## Be1 Hg1 S2 (Pmc21, #26)
r2SCAN meta-GGA results
unit cell volume (Z = 2): 155.2 Å³

## Ta1 Ti1 W8 (P-1, #2)
DFT (PBEsol) results
unit-cell volume (Z = 1): 157.8 Å³
volume per atom: 15.78 Å³

## Ba3 F16 Pt3 (P-1, #2)
r2SCAN meta-GGA results
volume of the unit cell: 338.8 Å³
number of formula units Z: 1

## Al3 Nb2 Pt1 (P63/mmc, #194)
DFT (PBEsol) results
cell volume V (12 atoms): 185.1 Å³
volume per atom: 15.43 Å³

## Be3 Fe1 Mn2 (R-3m, #166)
DFT (PBE) results
cell volume V (hexagonal axes): 171.2 Å³
number of formula units Z: 3

## Co3 Fe5 (Im-3m, #229)
SevenNet-l3i5 (machine-learned potential) results
volume of the conventional unit cell: 172.8 Å³
number of formula units Z: 2
volume per atom: 10.80 Å³

## ordered ZnS0.5Se0.5 (P63mc, #186)
PET-OMat-S+D3(BJ) (machine-learned potential) results
conventional cell volume (8 atoms): 168.3 Å³

## Al1 Ga1 In2 O6 (Cm, #8)
DFT-LDA results
cell volume V: 228.7 Å³
number of formula units Z: 2

## Ge1 O4 W1 (P21/c, #14)
r2SCAN meta-GGA results
cell volume V: 325.0 Å³
number of atoms in the cell: 24
volume per atom: 13.54 Å³

## Al2 Br4 I2 Sn1 (P1, #1)
PET-OMAD-S+D3(BJ) (machine-learned potential) results
cell volume: 285.2 Å³
number of atoms in the cell: 9

## Au2Mn2AsSb (P4mm)
PET-OMat-S (machine-learned potential) results
cell volume (6 atoms): 113.6 Å³
volume per atom: 18.93 Å³

## Cu14 Mg1 O16 (P-1, #2)
r2SCAN+U+rVV10 results
unit cell volume: 313.4 Å³
number of atoms in the cell: 31